Calculated properties

Sc6PTe3S2 [C2/m]; r2SCAN meta-GGA; imaginary dielectric function ε_2 (interband only) at 3 eV 5.9; imaginary dielectric function ε_2 (interband only) at 5 eV 7.9
La4MgAg5 [P4/mmm]; r2SCAN meta-GGA; imaginary dielectric function ε_2 (interband only) at 3 eV 7.1; imaginary dielectric function ε_2 (interband only) at 5 eV 4.6
BiPdS [P213]; r2SCAN meta-GGA; imaginary dielectric function ε_2 (interband only) at 0.5 eV 67; imaginary dielectric function ε_2 (interband only) at 0.75 eV 36; imaginary dielectric function ε_2 (interband only) at 1 eV 21; imaginary dielectric function ε_2 (interband only) at 1.25 eV 14; imaginary dielectric function ε_2 (interband only) at 1.5 eV 22; imaginary dielectric function ε_2 (interband only) at 2 eV 18
Ca3PdPt2 [Cmmm]; r2SCAN meta-GGA; imaginary dielectric function ε_2 (interband only) at 3 eV 4.9; imaginary dielectric function ε_2 (interband only) at 5 eV 3.8
Rh2AgZn3 [P4/mmm]; r2SCAN meta-GGA; imaginary dielectric function ε_2 (interband only) at 3 eV 9.9; imaginary dielectric function ε_2 (interband only) at 5 eV 6.5
TiAu4Zn [C2/m]; r2SCAN meta-GGA; imaginary dielectric function ε_2 (interband only) at 0.5 eV 31; imaginary dielectric function ε_2 (interband only) at 0.75 eV 23; imaginary dielectric function ε_2 (interband only) at 1 eV 24; imaginary dielectric function ε_2 (interband only) at 1.25 eV 26; imaginary dielectric function ε_2 (interband only) at 1.5 eV 23; imaginary dielectric function ε_2 (interband only) at 2 eV 23
Li2Mg2IrAuIn2 [P-4m2]; r2SCAN meta-GGA; imaginary dielectric function ε_2 (interband only) at 3 eV 7.1; imaginary dielectric function ε_2 (interband only) at 5 eV 5.8
Cu2S [P21]; r2SCAN meta-GGA; imaginary dielectric function ε_2 (interband only) at 3 eV 8.6; imaginary dielectric function ε_2 (interband only) at 5 eV 6.7